Simulation summary

Formula & Space group & System & Theory & Remark & Magnetic moment [Bohr magnetons per atom] \\
\hline
Mn1 O12 P3 Ti1 Zn1 & Cc & - & r²SCAN+U & - & 0.22 \\
DyScSe$_3$ & Pnma, orthorhombic & - & r²SCANh & 4f moments left out & 0.00 \\
Sn$_3$Sb$_2$Te$_6$ & R$\bar{3}$m, rhombohedral & - & r²SCAN+rVV10 & - & 0.00 \\
Ba$_2$AlGe & Amm2, orthorhombic & - & DFT (r2SCAN) & - & 0.19 \\
TlEr3Te2 & Immm & - & r²SCAN+rVV10 & 4f moments left out & 0.00 \\
CoIr$_2$S$_5$ & P$\bar{1}$, triclinic & - & r²SCAN+rVV10 & - & 0.12 \\
Ca$_3$Zr$_4$As$_3$ & I4/mmm, tetragonal & - & DFT (r2SCAN) & - & 0.00 \\
Cs$_2$IrFCl$_5$ (100) & I4mm, tetragonal & 7.1 Å film & HSE03 & - & 0.11 \\
Sr$_3$Zn$_2$Ga$_3$ & Cmcm, orthorhombic & - & DFT (r2SCAN) & - & 0.00 \\
CsNO3 & R3m & - & r²SCAN+rVV10 & - & 0.00 \\
Ca$_4$NiZn & C2/c, monoclinic & - & DFT (r2SCAN) & - & 0.04 \\
MgSc2Co & P4/mmm & - & DFT (LDA) & - & 0.00 \\